Computed values

## orthorhombic Nb2 Ni3 Ru3 [Pmmm, #47]
DFT (r2SCAN) results
unit cell volume (Z = 1): 106.5 Å³
volume per atom: 13.31 Å³

## orthorhombic Cu1 Gd1 Ra1 Se3 [Cmcm, #63]
r2SCAN+rVV10 results
conventional cell volume (24 atoms): 641.0 Å³

## cubic Cu3 O4 Zn1 [Pm-3m, #221]
vdW-DF-C09 results
cell volume V: 74.40 Å³
number of formula units Z: 1

## Zr2Nb3Al [R-3m]
DFT (PBEsol) results
cell volume V (hexagonal axes, Z = 3): 342.7 Å³
volume per atom: 19.04 Å³

## orthorhombic La1 Lu1 Si2 [Amm2, #38]
DFT (PBEsol) results
unit cell volume (8 atoms): 178.3 Å³

## orthorhombic BaBr2 [Pnma]
RPBE results
unit cell volume: 469.9 Å³
number of formula units Z: 4

## monoclinic Bi1 Cl4 N2 P1 [Cm, #8]
PBE+D3(BJ) results
volume of the conventional unit cell (16 atoms): 400.6 Å³

## ThRhGe [I41md]
DFT (r2SCAN) results
unit cell volume: 258.1 Å³
number of formula units Z: 4

## hexagonal iron germanide [P6/mmm, #191]
DFT (r2SCAN) results
remark: doubtful
volume of the conventional unit cell: 88.87 Å³
number of atoms in the cell: 6
volume per atom: 14.81 Å³

## monoclinic Cs2 Ga1 Te4 Tl1 [C2, #5]
DFT (r2SCAN) results
unit cell volume: 707.4 Å³
number of formula units Z: 2
volume per atom: 44.21 Å³

## α-potassium lutetium tungstate
r2SCAN+rVV10 results
unit-cell volume (48 atoms): 607.7 Å³
volume per atom: 12.66 Å³

## rhombohedral C1 Hf2 S1 [R3m, #160]
DFT (PBEsol) results
unit cell volume (hexagonal axes, 12 atoms): 173.5 Å³

## rhombohedral As1 Ge2 Mg4 Ni6 O16 [R3m, #160]
r2SCAN+U results
conventional cell volume (hexagonal axes): 870.9 Å³
number of formula units Z: 3
volume per atom: 10.01 Å³

## monoclinic Ca1 O4 Pb1 Rb2 [P2/m, #10]
SevenNet-l3i5 (machine-learned potential) results
unit cell volume: 140.3 Å³
number of formula units Z: 1

## KAlSiO4 [I-4]
DFT (PBEsol) results
unit-cell volume (Z = 2): 215.3 Å³

## monoclinic ordered Hf0.5Zr0.5SSe [Cm, #8]
optB88-vdW results
unit cell volume (12 atoms): 287.0 Å³
volume per atom: 23.91 Å³

## hexagonal Fe1 Mg5 Y3 [P-62m, #189]
SevenNet-l3i5 (machine-learned potential) results
remark: not the ground state; doubtful: it relaxed to a cell whose proportions differ from the given one's by over 8%
cell volume V (Z = 1): 217.0 Å³
volume per atom: 24.11 Å³

## delafossite silver indium oxide
DFT (PBEsol) results
cell volume (hexagonal axes, 12 atoms): 175.6 Å³
volume per atom: 14.63 Å³

## Ti2AuAl [P4/mmm]
DFT (r2SCAN) results
unit-cell volume (Z = 1): 65.32 Å³
volume per atom: 16.33 Å³

## CuTi2Sb3 [P-4m2]
PET-OMAD-S (machine-learned potential) results
unit cell volume: 114.9 Å³
number of atoms in the cell: 6

## CsPbI3 [Cmcm]
MACE-MPA-0 (machine-learned potential) results
cell volume V (Z = 4): 977.6 Å³
volume per atom: 48.88 Å³

## rhombohedral O1 S1 Sc2 [R-3m, #166]
DFT-LDA results
cell volume (hexagonal axes, 12 atoms): 160.2 Å³
volume per atom: 13.35 Å³

## B1 scandium nitride
PW91 results
conventional cell volume (Z = 4): 92.02 Å³

## orthorhombic Ir8 Ni1 [Immm, #71]
MACE-MPA-0 (machine-learned potential) results
unit cell volume: 254.1 Å³
number of formula units Z: 2